First-principles data

compound; space group; theory; result
CaAuAlGe; R3m; DFT (PBEsol); "volume of the unit cell (hexagonal axes, 12 atoms) 253.4 Å³; volume per atom 21.12 Å³"
Sr3Ca5Mn8O24; Pm; DFT (r2SCAN); "volume of the unit cell 420.8 Å³; number of formula units Z 1"
Rb2Y2NpS6; C2/m; r²SCAN+rVV10; volume of the unit cell (22 atoms) 645.3 Å³
NaSmP2S6; P21/c; r²SCAN+D4; "volume of the unit cell (Z = 4) 871.2 Å³; volume per atom 21.78 Å³"
Tb2Fe2NiSi5; Ibam; DFT (r2SCAN); "volume of the unit cell (Z = 4) 600.4 Å³; volume per atom 15.01 Å³"
In3Al2As4Bi; R3m; MACE-MPA-0 (machine-learned potential); "volume of the unit cell (hexagonal axes, 30 atoms) 858.5 Å³; volume per atom 28.62 Å³"
CaMg5Ni2O8; I4/mmm; r²SCAN+U+rVV10; volume of the unit cell (32 atoms) 312.0 Å³
Al2AsSb; P3m1; RPBE; "volume of the unit cell 109.5 Å³; number of formula units Z 1"
CuMn2InTe4; I-42m; SevenNet-0 (machine-learned potential); volume of the unit cell (16 atoms) 504.4 Å³
SrAl2HfO6; P-6m2; PET-OMat-S (machine-learned potential); volume of the unit cell (10 atoms) 135.6 Å³
CuTlI4; I-4; PET-OMat-S+D3(BJ) (machine-learned potential); "volume of the unit cell 441.7 Å³; number of formula units Z 2"
Rb3CuCl5; Ibam; r²SCAN+rVV10; volume of the unit cell (36 atoms) 1057 Å³
LaLu2NO2; P-3m1; DFT (r2SCAN); "volume of the unit cell 86.07 Å³; number of atoms in the cell 6"
In5Ga3P3Sb5; Pm; PET-OMAD-S (machine-learned potential); "volume of the unit cell 458.1 Å³; number of formula units Z 1"
Cu2Ga2Se2TeS; P1; DFT (r2SCAN); volume of the unit cell (8 atoms) 178.1 Å³
NaLaZrTiO6; P2/m; DFT (PBE); volume of the unit cell (10 atoms) 128.7 Å³